First-principles data

Compound  Space group  Case  Theory  Remark  Result
Co2Se  Cmcm  -  r2SCAN+rVV10  -  reflectance (450 nm) 51 %; reflectance (550 nm) 55 %; reflectance (633 nm) 56 %; reflectance (650 nm) 57 %
Ag₂I₈Np  C2/m  -  HSE06  -  calculated least direct gap 1.80 eV
GaInO₄Zn  P2/m  vacancy–W complex (v_In–W_In), ordered arrangement of the alloy atoms  HSE06  W_In(+3) may not be converged  binding energy (positive if they attract) (W_In(+3) + v_In(-1) → W_In–v_In(+2)) 2.14 eV; binding energy (positive if they attract) (W_In(+3) + v_In(-2) → W_In–v_In(+1)) 3.11 eV; binding energy (positive if they attract) (W_In(+3) + v_In(-3) → W_In–v_In(0)) 3.73 eV
As₂MgO₈Sn  C2/m  -  r2SCAN  -  gap slope with pressure 13.3 meV/GPa; calculated gap slope with log volume -0.93 eV; calculated least direct gap slope with log volume -1.02 eV; hydrostatic bulk modulus 69.9 GPa
BaInPt₄  F4̄3m  -  r2SCAN  -  interband ε2 (0.5 eV) 34; interband ε2 (0.75 eV) 43; interband ε2 (1 eV) 39; interband ε2 (1.25 eV) 21; interband ε2 (1.5 eV) 23; interband ε2 (2 eV) 27
Ga₂S₂Te  Cc  -  HSE06  -  calculated band gap 1.36 eV
B₄Ir₃Ru₂Y₂  Fmmm  -  r2SCAN  -  states at the Fermi level 0.53 per eV per atom
AgGaLa₃  Cmcm  -  r2SCAN  -  magnetic moment 0.31 μB/atom